Simulation summary

Within SevenNet-0 (machine-learned potential), Mg₄IrCu (space group I422) is found to have a volume of the unit cell of 216.6 Å³ and a number of atoms in the cell of 12.
V₇Ga₂O₆ (space group C2/m) was studied in DFT-r2SCAN (remark: doubtful: a missing or small moment may come from starting with too little spin, or none), where its volume of the unit cell (Z = 2) equals 316.0 Å³.